DFT results

HSE (33% exact exchange) with PBEsol spin-orbit shift predicts that CuBr grown at 120 °C (anion share 1) with Na at a doping level of 10^16.5 cm⁻³ has an acceptor transition level relative to the VBM of 0.238 eV.
VASP (PBEsol with hybrid band edges) gives ZnO doped to 10^18 cm⁻³ with lithium, grown at 1050 °C in 10^0 bar of hydrogen with the anion chemical potential a fraction 0.8 of the way from the anion-poor to the anion-rich limit, and subsequently annealed at 1000 °C (remark: hydrogen from H2 or its compound with the anion, whichever gives it the lower chemical potential) an acceptor transition level relative to the VBM of 0.400 eV.
HSE06 with charged-cell correction predicts that 4H-SiC, doped with 10^20 cm⁻³ Al, grown at 2100 °C with anion share 1 and 10^−4 bar of hydrogen, annealed at 1600 °C (remark: hydrogen from H2 or its compound with the anion, whichever gives it the lower chemical potential) has an acceptor transition level relative to the VBM of 0.213 eV.
HSE (33% exact exchange) with PBEsol spin-orbit shift gives GaSb, doped with 10^20.37 cm⁻³ Zn, grown at 700 °C with anion share 0.6 and 10^−1 bar of hydrogen, annealed at 400 °C an acceptor transition level relative to the VBM of 0.0106 eV.